| Crystal | Space group | Functional | Result |
|---|---|---|---|
| Mg3Co2Zn | Fd-3m | r²SCAN+rVV10 | cell volume V 1565 Å³; number of formula units Z 16; volume per atom 16.30 Å³ |
| Na2AgTcF8 | Cmmm | r2SCAN | cell volume V 342.2 Å³; number of formula units Z 2; volume per atom 14.26 Å³ |
| ordered Ba0.5Ca0.5ZrO3 | P4/mmm | PBE | cell volume V (10 atoms) 146.6 Å³ |
| Sn2S3O12 | R-3 | rev-vdW-DF2 | cell volume V (hexagonal axes, 102 atoms) 1432 Å³; volume per atom 14.04 Å³ |
| CdMoTeO6 | P-421m | r2SCAN | cell volume V (18 atoms) 254.9 Å³ |
| Al4Se3S | P3m1 | rev-vdW-DF2 | cell volume V 193.8 Å³; number of formula units Z 1 |
| Ge2HfN4 | R3m | PBEsol | cell volume V (hexagonal axes) 472.0 Å³; number of atoms in the cell 42 |
| LuAgSSe | R-3m | PBEsol | cell volume V (hexagonal axes) 518.6 Å³; number of formula units Z 6 |
| BaSrSc2Te6 | Cm | r2SCAN | cell volume V 757.4 Å³; number of formula units Z 2; volume per atom 37.87 Å³ |
| 1:2 ordered perovskite Ba3MgNb2O9 | - | PBE | cell volume V 210.0 Å³; number of atoms in the cell 15 |
| IrCu | P4mm | r2SCAN | cell volume V (6 atoms) 78.03 Å³; volume per atom 13.01 Å³ |
| Pb4Te3Se | Pm-3m | PBEsol | cell volume V 256.8 Å³; number of formula units Z 1 |
| ZrRuAl2 | F-43m | LDA | cell volume V (Z = 4) 244.9 Å³ |
| C28H20Fe2N4O20Sr | P-1 | r²SCAN+rVV10 | cell volume V (75 atoms) 768.0 Å³ |
| 1T-HfSe2 | - | PBE+D3(BJ) | cell volume V (Z = 1) 72.62 Å³ |
| CH | P63/mmc | r²SCAN+rVV10 | cell volume V (8 atoms) 54.08 Å³ |
| Sc4CN3 | Pm-3m | PBEsol | cell volume V 91.92 Å³; number of atoms in the cell 8 |
| GaSn | I-4m2 | PET-OMat-S (machine-learned potential) | cell volume V (4 atoms) 95.49 Å³ |
| ordered Hf0.25Zr0.5Ti0.25N | Cm | PBE | cell volume V (32 atoms) 366.1 Å³; volume per atom 11.44 Å³ |
| Fe3CoSi4 | R3 | MACE-MPA-0 (machine-learned potential) | cell volume V (hexagonal axes) 256.0 Å³; number of atoms in the cell 24 |
| Ca2RuO4 | Pbca | HSE06 | cell volume V (Z = 4) 355.6 Å³; volume per atom 12.70 Å³ |
| Mg2SnTe3 | Immm | MS0 | cell volume V 338.0 Å³; number of atoms in the cell 12; volume per atom 28.17 Å³ |
| Mn6PtNi5 | P2/m | PBE | cell volume V (Z = 1) 155.4 Å³ |
| γ-Ag2WO4 | Fd-3m | HSE06 | cell volume V (Z = 8) 840.0 Å³ |